{"compound": "W2NiB2", "space_group": "Immm", "system": "(112) slab, terminated by B over W", "method": "r²SCAN", "surface energy [J/m2]": 3.16}
{"compound": "CsBrF4", "space_group": "Immm", "method": "r²SCAN", "mean phonon frequency (Cs) [cm-1]": 57, "mean phonon frequency (Br) [cm-1]": 216, "mean phonon frequency (F) [cm-1]": 232}
{"compound": "C in place of Si at the interface of NiSi(010) on Si(001)", "system": "0.84×10¹⁴ per cm²", "method": "r²SCAN", "remark": "another sort of site lies lower; an idealized interface; this method failed its lab check", "segregation energy (from the interior of Si) [eV]": -0.77, "segregation energy (from the interior of NiSi) [eV]": -2.66, "shift of the electron barrier (doped less clean) [eV]": 0.02}
{"compound": "InGeO3", "space_group": "P-31m", "system": "F(O) center, in the growth that favours it most", "method": "r2SCAN with HSE06 band edges", "remark": "further charges may be stable", "formation energy with Fermi level at valence band top (charge +1) [eV]": -1.36, "formation energy with Fermi level at valence band top (charge -1) [eV]": 4.48}
{"compound": "HfCo4Al3", "space_group": "P4/mmm", "method": "r²SCAN", "shear modulus [GPa]": 113, "Young's modulus [GPa]": 277, "Poisson ratio": 0.22, "density [g/cm³]": 8.17, "hydrostatic bulk modulus [GPa]": 167, "universal anisotropy index": 0.13}
{"compound": "Ba3U2NpO9", "space_group": "P-3m1", "method": "r2SCAN+U", "site moments (U) [μB]": 1.63, "site moments (Np) [μB]": 2.59}
{"compound": "Ti2Nb3Ge3", "space_group": "Cmcm", "method": "r²SCAN", "electrons per atom (filled shells, Ge 4p)": 3.0, "band centre from the Fermi level (filled shells, Ge 4p) [eV]": -3.38}
{"compound": "BiSb3Te6", "space_group": "R-3m", "system": "(0001) surface, ending in 4 Te over BiSb3", "method": "r2SCAN+rVV10", "outer atoms move out from slab middle (Te) [Å]": 0.00}
{"compound": "NaLiTi3O7", "space_group": "Fmmm", "method": "r2SCAN+SOC", "r2SCAN gap with the coupling [eV]": 3.14}
{"compound": "rhombohedral ScBO3 (10-11)/hexagonal AlN (11-20)", "method": "r2SCAN+rVV10", "work of separation [J/m²]": 1.74, "shortest distance across [Å]": 1.58, "interface dipole [eV]": -0.975}
{"compound": "CoGa3", "space_group": "Cmcm", "method": "r²SCAN", "mean interband ε2 from 800 to 2500 nm": 33}
{"compound": "Sr2LuPaO6", "space_group": "P21/c", "method": "r²SCAN", "net moment [μB/atom]": 0.00}
{"compound": "Pr3NS3", "space_group": "Pnma", "method": "r²SCAN", "nearest neighbours (Pr–N) [Å]": 2.30, "nearest neighbours (Pr–S) [Å]": 2.85}
{"compound": "HfZn2Ga2", "space_group": "Cmcm", "method": "r²SCAN", "mean Bader charge (Hf) [e]": 1.33, "mean Bader charge (Zn) [e]": -0.17, "mean Bader charge (Ga) [e]": -0.50}
{"compound": "Ca2Zn6Al", "space_group": "P-3m1", "method": "r²SCAN", "mean Bader basin volume (Ca) [Å³]": 14.1, "mean Bader basin volume (Zn) [Å³]": 19.8, "mean Bader basin volume (Al) [Å³]": 19.4}
{"compound": "Bi2NiSnO6", "space_group": "P2_1/c", "method": "r2SCAN+U", "bulk modulus [GPa]": 159}
{"compound": "Y6Mg5Au", "space_group": "Cmmm", "method": "r²SCAN", "remark": "metallic, and in good metals electrons carry most of the heat", "bulk over shear modulus": 1.74, "longitudinal sound speed [km/s]": 4.42, "transverse sound speed [km/s]": 2.52, "mean sound speed [km/s]": 2.80, "Debye temperature [K]": 279, "minimum lattice thermal conductivity [W/(m K)]": 0.59}
{"compound": "Re (10-10) contact to single-layer TiS3", "method": "r2SCAN+rVV10 with HSE06 band edges", "remark": "the sheet didn't stay whole; this method failed a lab check: a barrier's change between two contacts, against spectra", "electron barrier [eV]": 0.009, "hole barrier [eV]": 1.106}
{"compound": "CaInO6I", "space_group": "P312", "method": "GGA-PBEsol", "volume [Å³/atom]": 13.6}
{"compound": "GdYScSbO7", "space_group": "Imma", "method": "r2SCAN shifted to the HSE06 gap", "refractive index at long wavelengths": 1.96, "electronic permittivity": 3.85, "refractive index at 589 nm": 2.00, "birefringence at long wavelengths": 0.013, "birefringence at 589 nm": 0.015, "Abbe number": 43}
{"compound": "RuSi4P4", "space_group": "P1", "system": "O(P) center, site 1a at 0.77 0.64 0.56, in the growth that favours it most", "method": "r2SCAN with HSE06 band edges", "remark": "further charges may be stable", "formation energy with Fermi level at valence band top (charge +1) [eV]": 1.53, "formation energy with Fermi level at valence band top (charge 0) [eV]": 3.07, "formation energy with Fermi level at valence band top (charge -1) [eV]": 4.55, "formation energy with Fermi level at valence band top (charge -2) [eV]": 6.82, "formation energy with Fermi level at valence band top (charge -3) [eV]": 9.32}
{"compound": "Si38.5O30.8N30.8 glass", "method": "r2SCAN+rVV10", "remark": "a learned potential made the glass; this method failed its lab check; its conductivities tend to be low", "Allen-Feldman thermal conductivity (100 K) [W/(m K)]": 0.451, "Allen-Feldman thermal conductivity (150 K) [W/(m K)]": 0.700, "Allen-Feldman thermal conductivity (200 K) [W/(m K)]": 0.887, "Allen-Feldman thermal conductivity (250 K) [W/(m K)]": 1.03, "Allen-Feldman thermal conductivity (400 K) [W/(m K)]": 1.28, "Allen-Feldman thermal conductivity (500 K) [W/(m K)]": 1.37}
{"compound": "YMo2SbO9", "space_group": "C2/c", "system": "V(O) center, site 8f at 0.08 0.01 0.9", "method": "DD-RSH-CAM", "transition level above valence band (+2/+1) [eV]": 2.87, "transition level below conduction band (+2/+1) [eV]": 2.59, "transition level above valence band (+1/0) [eV]": 4.40, "transition level below conduction band (+1/0) [eV]": 1.05, "transition level above valence band (0/-1) [eV]": 4.56, "transition level below conduction band (0/-1) [eV]": 0.90}
{"compound": "Hg2CdS3", "space_group": "Cc", "system": "S vacancy, site 4a at 0.37 0.42 0.12, in the growth that favours it most", "method": "r2SCAN+rVV10 with HSE06 band edges", "remark": "further charges may be stable", "formation energy with Fermi level in mid gap [eV]": 0.64}